DFT results

Rb6CaBr8 (R-3, #148) / r²SCAN+rVV10 / principal EFG component V_zz at the Rb site 1.53 ×10²¹ V/m² / EFG asymmetry (Rb) 0.80 / magnitude of the Rb quadrupole coupling constant 4.95 MHz / highest Rb NQR frequency 2.72 MHz / principal EFG component V_zz at the Ca site 0.09 ×10²¹ V/m² / EFG asymmetry (Ca) 0.00